DFT results

rhombohedral Li<sub>2</sub>Mg<sub>3</sub>Mo<sub>5</sub>N<sub>10</sub> in R3m; r²SCAN; total magnetic moment: 0.00 μB/formula unit
monoclinic FePd<sub>8</sub>CuNi in Cm; HSE12s (remark: doubtful: the cells may be in different spin or electronic states, so their differences needn't come from the stated change; another spin order may be lower); total spin moment per formula unit: 7.01 μB
hexagonal Ti<sub>2</sub>Nb in P6/mmm; r²SCAN; net moment: 0.00 μB per formula unit
LiF2 in C2/m; r2SCAN+rVV10; total spin moment: 0.00 μB per formula unit
rhombohedral Hf<sub>3</sub>V<sub>8</sub>Al in R3m; r²SCAN; magnetic moment: 0.85 μB/formula unit
NiAs-type CrSb; GGA-PBE (remark: other calculations of this phase find no net moment); total spin moment: 2.79 μB/formula unit
orthorhombic Ga<sub>2</sub>AlB<sub>3</sub> in Immm; r²SCAN; total spin moment per formula unit: 0.00 μB
CsLuHf2O6 in Immm; r2SCAN+rVV10; net magnetic moment: 0.00 μB/formula unit
LaMg2GaSi in I4mm; r²SCAN; net moment: 0.29 μB per formula unit
monoclinic K<sub>2</sub>U<sub>2</sub>O<sub>7</sub> in P2<sub>1</sub>/c; HSE; total spin moment per formula unit: 0.00 μB
MnIrCu₂ in I4/mmm, tetragonal; GGA-PBEsol (remark: another spin order may be lower); total spin moment per formula unit: 3.73 μB
tetragonal ScMnGe in P4/nmm; optPBE-vdW (remark: other calculations of this phase find no net moment); net moment: 2.21 μB per formula unit